crystal; space group; case; functional; remark; me* [m₀]; lab value
AlB₂N₃; I4̄m2, No. 119; biaxially strained by +0.8% in the (001) plane; revPBE; -; 0.39; -
cubic BAs; -; +4.5% uniaxial deformation along [111]; DFT-LDA; -; 0.33; -
cubic perovskite KTaO₃; -; -; r2SCAN meta-GGA; -; 0.42; electron mass = 0.8 m_e (perovskite, density-of-states, Seebeck coefficient)
zinc-blende ZnSe; F-43m; -; DFT-LDA; -; 0.09; electron mass = 0.14 m_e (zincblende)
AlB2N2P; I-4m2; -; rSCAN; -; 0.36; -
rocksalt CaS; Fm3̄m, No. 225; +2% uniaxial deformation along [001]; PBEsol+D3; doubtful; 0.38; -
Li2CaS2; P-3m1; -; r2SCAN+rVV10; -; 0.71; -
InAlO3; R3m; -1.2% biaxial strain in the (0001) plane; r2SCAN meta-GGA; -; 0.30; -
wurtzite CdS; P63mc; -; DFT (PBEsol); -; 0.12; electron mass = 0.2 m_e (0 K)
CsAu₃Te₂; P3̄m1, No. 164; -; r2SCAN meta-GGA; -; 0.31; -
Tl₂BaMo₂O₈; R3̄m, No. 166; -; r2SCAN meta-GGA; -; 2.55; -
NaNCO; R3m, No. 160; biaxially strained by -1% in the (0001) plane; r2SCAN meta-GGA; -; 0.63; -
beta-SnSe; -; -; r2SCAN meta-GGA; -; 0.19; -
TiNiGe half-Heusler; -; -; DFT (PBE); -; 0.92; -
AgBiS2; Fd-3m; -; r2SCAN+D4; -; 0.28; -
HfPtSi; F4̄3m, No. 216; -; GLLB-SC; -; 0.91; -
Na₄H₃F; Pm3̄m, No. 221; -; DFT (PBEsol); -; 0.46; -
CuZnSn₃P₅; P2₁, No. 4; -; r2SCAN+rVV10; -; 0.31; -
K2ZrMoN4; I-4; -; r2SCAN meta-GGA; -; 0.90; -
PbHCl; P4/nmm, No. 129; at the lattice parameters of PbFCl; r2SCAN meta-GGA; -; 0.30; -
ordered In₁.₅Ga₀.₅O₃; R3, No. 146; biaxially strained by -1.6% in the (0001) plane; DFT (PBEsol); -; 0.18; -
hexagonal Li₂O₂; P6₃/mmc, No. 194; -; r2SCAN meta-GGA; -; 0.93; -
Rb₂NaRhF₆; Fm3̄m, No. 225; -; SCAN; -; 1.99; -
RbLiSe; P4/nmm; on the lattice of RbLiS; r2SCAN meta-GGA; doubtful; 0.58; -
ordered Sc₀.₅Al₀.₅N; P4̄m2, No. 115; -; DFT (PBEsol); -; 0.61; -
Rh2O3(III)-type In₂O₃; -; shear strain of +0.75% between the [100] and [001] directions; DFT (PBEsol); -; 0.15; unstrained In2O3 (Ia-3): electron mass = 0.3 m_e (density-of-states)
Li₂ZnO₂; P4₂/nmc, No. 137; -; r2SCAN meta-GGA; -; 0.43; -
hexagonal Li₃P; P6₃/mmc, No. 194; -; WC; -; 0.29; -
6H-SiC; P63mc; -; r2SCAN meta-GGA; -; 0.59; electron mass = 0.61 m_e (6H)
ordered W₀.₅Mo₀.₅S₁.₇₅Se₀.₂₅; P3m1, No. 156; -; DFT-LDA; doubtful; 0.61; -
ordered ZnS₀.₅Te₀.₅; P4̄m2, No. 115; biaxially strained by +1.2% in the (001) plane; TASK; -; 0.23; -
zincblende BeTe; -; -; WC; -; 0.34; -